DFT results

r2SCAN run on Mn2Ni3Rh3 in Pmmm finished: formation energy = -0.2 eV per atom
r2SCAN run on FeTaZn in R-3m, no. 166 finished: net magnetic moment = 0.0 μB per atom
r2SCAN run on HfIn4Pd5 in P4/mmm, no. 123 finished: mean Bader basin volume (Hf) = 12.9 Å³, mean Bader basin volume (Pd) = 19.2 Å³, mean Bader basin volume (In) = 17.0 Å³
r2SCAN run on Sb3ZnZr5 in P63/mcm, no. 193 finished: highest phonon energy = 32 meV
r2SCAN run on Sc4Ni3Cu in P4/mmm finished: plasma frequency = 5.35 eV, rms Fermi velocity = 5.35 ×10⁵ m/s, resistivity times mean free path = 9.51 ×10⁻¹⁶ Ω m², lowest plasma frequency = 3.77 eV, highest plasma frequency = 5.98 eV, resistivity times mean free path along best axis = 7.80 ×10⁻¹⁶ Ω m²
r2SCAN+rVV10 run on Sr2Ca2Sb2O in I4/mmm finished: bulk over shear modulus = 1.41, longitudinal sound speed = 4.72 km/s, transverse sound speed = 2.85 km/s, mean sound speed = 3.15 km/s, Debye temperature = 311 K, minimum lattice thermal conductivity = 0.64 W/(m K)
HSE06 run on CaHSbZn in R-3m, no. 166, (11-20) face, film 4.3 angstroms in thickness finished: distance between the film's outermost nuclei = 2.813 Å, shortest distance between two atoms = 1.679 Å
r2SCAN run on LaMg4Cu in P-62m finished: field gradient Vzz (La) = -6.96 ×10²¹ V/m², field gradient's asymmetry (La) = 0.63, quadrupole coupling size (La) = 34.7 MHz, highest NQR line (La) = 7.12 MHz
r2SCAN run on Au5AlSn in C2/c finished: resistivity times mean free path along worst axis = 17.6 ×10⁻¹⁶ Ω m²
HSE06 + SOC run on InxGa1−xAs (x = 0.375)/InxAl1−xAs (x = 0.1875) interface (substrate: In0.25Ga0.75As(001)) finished: electron barrier from the first layer into the second = 0.672 eV, hole barrier from the first layer into the second = 0.506 eV, theoretical first layer's gap = 0.770 eV, theoretical second layer's gap = 1.95 eV
r2SCAN run on PdRhV in Cmcm, no. 63 finished: volume = 14 Å³ per atom
r2SCAN+rVV10 run on Na5NpSe6 in C2/m, no. 12 finished: spin polarisation at Fermi level = 100 %
PBEsol run on spinel nickel germanate, P_Ge, 1/8 substitution finished: net spin moment of the cell = 31 μB, largest spin moment on one atom = 1.548 μB
r2SCAN run on Ag2F8RbZn in P-1, no. 2 finished: formation energy = -1.9 eV per atom
MACE-MPA-0 (machine-learned potential) run on Ag2O7P2 in C2/m, no. 12, +1.12% [001]/[010] shear strain finished: lowest optical phonon at the zone centre (negative if imaginary) = 17.13 cm⁻¹
r2SCAN+rVV10 run on CHKN2 (potassium hydrogen cyanamide) in P212121, no. 19, (011) face, H-terminated, with NH beneath, from the bulk band edges finished: surface ionization energy = 5.0 eV
r2SCAN run on Br2Hg5O4 in Ibam, no. 72 finished: mean Bader basin volume (Hg) = 21.5 Å³, mean Bader basin volume (O) = 12.9 Å³, mean Bader basin volume (Br) = 30.4 Å³
r2SCAN run on RhV5Zn2 in P-4m2, no. 115 (remark: doubtful) finished: resistivity from phonons at 300 K (in the basal plane) = 106.8 μΩ cm, resistivity from phonons at 300 K (along c) = 173.4 μΩ cm, electron-phonon coupling constant λ = 0.966, electrons' mean free path at 300 K = 1.073 nm
r2SCAN+rVV10 run on Ag3Br2I in Imm2, no. 44 finished: quadrupole coupling size (Br) = 28.6 MHz, highest NQR line (Br) = 14.8 MHz
HSE06 run on Fe2TiO4 (iron orthotitanate) in P21, no. 4 finished: sizes of the largest moments within atomic spheres (Fe) = 3.39 μB [expt.: Fe2TiO4 (phase not stated): ordered moment = 4.2 μB (for Fe, 4.2 K)]
r2SCAN+rVV10 with HSE06 band edges run on Se8Sn2Zr3 in C2/m, no. 12, Zr_i, in the growth environment that most promotes this defect (remark: further charges may be stable) finished: formation energy with Fermi level at valence band top (charge +4) = -2.04 eV, formation energy with Fermi level at valence band top (charge +3) = -1.17 eV, formation energy with Fermi level at valence band top (charge +2) = -0.29 eV, formation energy with Fermi level at valence band top (charge +1) = 0.60 eV, formation energy with Fermi level at valence band top (charge 0) = 1.49 eV
r2SCAN run on Mg2WAu3 in P4/mmm finished: resistivity times mean free path, ρλ (along c) = 16.48 10⁻¹⁶ Ω m²
r2SCAN run on Ac2AsH2I in P-3m1, no. 164 finished: energy above hull = 0.0 meV/atom, cohesive energy = 3.98 eV/atom, density = 7.35 g/cm³, formation energy with spin-orbit coupling = -1.333 eV/atom
r2SCAN run on Ca3S8ScY3 in R-3m, no. 166 finished: unscreened plasma energy of free electrons = 3.30 eV, least unscreened plasma energy over polarisations = 3.06 eV, lowest plasmon = 1.56 eV, width of clear window above plasmon = 1.99 eV, sunlight absorbed by an opaque piece = 66 %, daylight through a 10 nm film = 92 %